DFT results

Crystal	Symmetry	Functional	R at λ = 450 nm [%]	R at λ = 550 nm [%]	R at λ = 633 nm [%]	R at λ = 650 nm [%]
ZrTi₂Ni₆	P-1	r2SCAN meta-GGA	60	51	48	47
Ag₂Au	C2/m	r2SCAN meta-GGA	52	87	90	90
TaFe₉Al₂	P4/mmm	r2SCAN meta-GGA	56	60	62	62
Mg₈Pt₂Si	Immm	r2SCAN meta-GGA	60	56	57	58
Mg3Al4Ge2	P-62m	r2SCAN meta-GGA	70	65	65	66
CaRuIrGe₂	I-4m2	r2SCAN meta-GGA	39	44	48	48
HgSnBi2	R-3m	r²SCAN+rVV10	88	88	87	87
Au₇As	Fm-3m	r2SCAN meta-GGA	61	66	72	72